[r2SCAN+U+rVV10] CoOF [P2_1/m]: unit cell volume (6 atoms) = 60.54 Å³, volume per atom = 10.09 Å³
[r2SCAN meta-GGA] Y3Si2C2 [I4/mmm]: unit cell volume (Z = 2) = 251.8 Å³
[PET-OMAD-S (machine-learned potential)] Hf2NS [P4/mmm]: unit cell volume (Z = 1) = 56.25 Å³
[r2SCAN+rVV10] SnNbO3 [Ima2]: unit cell volume (Z = 8) = 600.0 Å³, volume per atom = 15.00 Å³
[r2SCAN meta-GGA] WAs [Pnma]: unit cell volume = 130.6 Å³, number of formula units Z = 4
[r2SCAN meta-GGA] RbCoO2 [Cmcm]: unit cell volume = 312.2 Å³, number of formula units Z = 4
[LAK] Fe7Pd [Im-3m] (remark: doubtful): unit cell volume = 210.2 Å³, number of atoms in the cell = 16, volume per atom = 13.14 Å³
[r2SCAN meta-GGA] Co3IrPd4 [R-3m]: unit cell volume (hexagonal axes, 48 atoms) = 647.5 Å³
[r2SCAN meta-GGA] AuIn3O6 [P-1]: unit cell volume = 123.6 Å³, number of atoms in the cell = 10
[rVV10] HfV3S3Se5 [Pm]: unit cell volume (Z = 1) = 253.0 Å³
[DFT (PBEsol)] Cs2PbCdCl6 [P4/mmm]: unit cell volume (10 atoms) = 320.3 Å³
[r2SCAN meta-GGA] ScNiAl2 [Cmcm]: unit cell volume (16 atoms) = 252.3 Å³